Simulation summary

1. Ca3Mg3In2Ga in P-62m: r2SCAN meta-GGA density of states at the Fermi level 0.61 per eV per atom
2. SrMg9Pd2 in I41/amd: r2SCAN meta-GGA density of states at the Fermi level 0.57 per eV per atom